Computed values

1. monoclinic KV2Te3 [P21/m]: r²SCAN+rVV10 unit cell volume 346.1 Å³, number of atoms in the cell 12
2. Pb4CdTeSe4 [I4/m]: DFT-HSE06 unit cell volume (20 atoms) 584.6 Å³
3. cubic Mg2FeH6 [Fm-3m]: SCAN unit cell volume 253.0 Å³, number of formula units Z 4, volume per atom 7.028 Å³
4. orthorhombic HfTaB4 [Pmmm]: r²SCAN+SOC unit cell volume (6 atoms) 56.70 Å³, volume per atom 9.451 Å³
5. tetragonal Nd4Si2O7S3 [I41/amd]: DFT-r2SCAN unit cell volume 2033 Å³, number of atoms in the cell 128
6. PdGa5 [P-62m]: DFT (LDA) unit cell volume (6 atoms) 95.57 Å³, volume per atom 15.93 Å³
7. defect chalcopyrite HgGa2S4: r²SCAN+D3 unit cell volume (14 atoms) 313.5 Å³
8. orthorhombic CaSnS2 [Imma]: DFT-r2SCAN unit cell volume 772.8 Å³, number of atoms in the cell 32